Calculated properties

K3Ag2CrTe3 (P4/nmm, #129) was studied in DFT-r2SCAN, where its cell volume V (18 atoms) equals 544.5 Å³.